First-principles data

Compound & Symmetry & Functional & Result \\
\hline
cubic In3PS4 & I-43m & r2SCAN & calculated direct band gap 1.40 eV \\
monoclinic Rh-Pd-Pt compound RhPd2Pt2 & C2/m & r2SCAN & average distance from the Pd site to its 12 nearest neighbors 2.760 Å \\
RbSr4(BO3)3 & Ama2 & r2SCAN & Pugh ratio (K/G) 1.87; compressional wave velocity 5.73 km s⁻¹; transverse sound velocity 3.20 km s⁻¹; average speed of sound 3.56 km s⁻¹; T_Debye 445 K; minimal lattice thermal conductivity (k_min) 1.2 W m⁻¹ K⁻¹ \\
hexagonal PdNb4S8 (palladium niobium sulfide) & P6_3/mmc & r2SCAN & absorption cross section per unit volume of a small sphere in water from 400 to 700 nm 8.6 μm²/μm³; absorption cross section per unit volume of a small sphere in water from 700 to 1350 nm 10 μm²/μm³ \\